{"compound": "MgInAlO4", "space_group": "R3m", "system": "at 3 GPa", "method": "PBE", "static dielectric constant": 9}